monoclinic Fe2VO5 (space group C2/c); r²SCAN+U; energy above competing phases 50 meV/atom
trigonal FeScSbO6 (space group P312); GGA-PBE; energy above competing phases -34 meV/atom
TiTcS2Br2 (space group Imm2); r²SCAN+rVV10; energy above competing phases 15 meV/atom
orthorhombic ThBN (space group Cmcm); r2SCAN meta-GGA; energy above competing phases 1 meV/atom; states at Fermi level 0.27 per eV per atom
orthorhombic AsF3 (space group P212121); r²SCAN+rVV10; energy above competing phases 7 meV/atom
tetragonal GaSi2As (space group I-42d); r²SCAN+rVV10; energy above competing phases 223 meV/atom
Zr2Cu (space group I4/mcm); r2SCAN meta-GGA; energy above competing phases 18 meV/atom; states at Fermi level 1.30 per eV per atom
rhombohedral TlSrFe4O7 (space group R3m); r2SCAN meta-GGA; energy above competing phases 73 meV/atom